Computed values

| compound | symmetry | method | remark | result |
|---|---|---|---|---|
| Cu2Hf | P6/mmm | r2SCAN meta-GGA | - | unit cell volume 44.41 Å³; number of atoms in the cell 3 |
| SiTe2F5 | C2/m | DFT-LDA | - | unit cell volume (16 atoms) 257.0 Å³ |
| Al16NbLa47 | I4/mmm | DFT (PBEsol) | - | unit cell volume (Z = 2) 3689 Å³ |
| ZnSiAsP | I2_12_12_1 | r²SCAN+rVV10 | - | unit cell volume (Z = 4) 319.5 Å³ |
| W3Ta2TiN6 | P3m1 | r²SCAN+D3(BJ) | - | unit cell volume (12 atoms) 122.4 Å³; volume per atom 10.20 Å³ |
| In2Eu | Imma | DFT (PBEsol) | - | unit cell volume 320.9 Å³; number of formula units Z 4 |
| MgNb2O6 | Pbcn | r2SCAN meta-GGA | - | unit cell volume (Z = 4) 408.6 Å³ |
| Ni2PdFe2Mn | P4mm | r2SCAN meta-GGA | - | unit cell volume 74.55 Å³; number of formula units Z 1 |
| Bi2NaKS4 | C2/m | r2SCAN meta-GGA | - | unit cell volume 411.7 Å³; number of formula units Z 2 |
| Cu2Fe4Sc5Zr | I4/mmm | SevenNet-0 (machine-learned potential) | - | unit cell volume (24 atoms) 385.9 Å³ |
| AuZrMg | P-62m | DFT (PBEsol) | - | unit cell volume (Z = 3) 175.3 Å³ |
| CrCa2O3Br | P4/nmm | DFT-LDA | not the ground state | unit cell volume (14 atoms) 200.1 Å³ |
| m-Ni4B3 | - | vdW-DF-C09 | - | unit cell volume 234.3 Å³; number of formula units Z 4 |
| C11H18O3S2 | C2 | r²SCAN+rVV10 | - | unit cell volume 1198 Å³; number of atoms in the cell 136; volume per atom 8.810 Å³ |
| Bi4Cd3K2 | Cmce | r2SCAN meta-GGA | - | unit cell volume (36 atoms) 1131 Å³ |
| CuRhMg4 | I422 | r2SCAN meta-GGA | - | unit cell volume (Z = 2) 214.4 Å³ |
| GaBN2 | P-4m2 | r2SCAN meta-GGA | - | unit cell volume (Z = 1) 33.70 Å³; volume per atom 8.426 Å³ |
| W3NbSe8 | Pmm2 | GFN1-xTB (tight binding) | - | unit cell volume (12 atoms) 221.7 Å³ |
| InScSi2O7 | C2 | MACE-MPA-0 (machine-learned potential) | - | unit cell volume 268.1 Å³; number of formula units Z 2 |
| rocksalt BaO | - | MACE-MPA-0+D3(BJ) (machine-learned potential) | - | unit cell volume (8 atoms) 170.3 Å³ |
| Al2FeLu | Cmcm | r2SCAN meta-GGA | - | unit cell volume (Z = 4) 279.0 Å³ |
| ordered VCoSi0.25Ge0.75 | P-43m | SevenNet-l3i5 (machine-learned potential) | - | unit cell volume 167.8 Å³; number of atoms in the cell 12; volume per atom 13.98 Å³ |
| Zn2Cd2Be3S7 | R3m | DFT (PBEsol) | - | unit cell volume (hexagonal axes, Z = 3) 774.1 Å³ |
| Rh2LaLiAs2 | P-3m1 | r2SCAN meta-GGA | - | unit cell volume (6 atoms) 106.4 Å³ |
| InCu2Sb | Pmn2_1 | SevenNet-0 (machine-learned potential) | - | unit cell volume 148.3 Å³; number of atoms in the cell 8; volume per atom 18.54 Å³ |
| Cs4Si3S3 | Fmm2 | PET-OMat-S (machine-learned potential) | - | unit cell volume 1475 Å³; number of atoms in the cell 40 |
| TaCdN2 | I4_1/amd | DFT (PBEsol) | - | unit cell volume 187.0 Å³; number of formula units Z 4 |
| Cd2AgTlAs2Se6 | I-42m | r²SCAN+rVV10 | - | unit cell volume 1299 Å³; number of formula units Z 4 |
| GaSc2Sr2BaLiAs2O5 | I-4m2 | r2SCAN meta-GGA | - | unit cell volume 469.6 Å³; number of atoms in the cell 28; volume per atom 16.77 Å³ |
| NiTa4As | P4/mcc | DFT (PBE) | - | unit cell volume 196.8 Å³; number of atoms in the cell 12 |
| alpha-cristobalite SiO2 | P4_12_12 | r2SCAN meta-GGA | - | unit cell volume 171.9 Å³; number of formula units Z 4; volume per atom 14.32 Å³ |
| Ag3Rb3Sb2 | R-3m | r²SCAN+D3(BJ) | - | unit cell volume (hexagonal axes) 787.4 Å³; number of formula units Z 3; volume per atom 32.81 Å³ |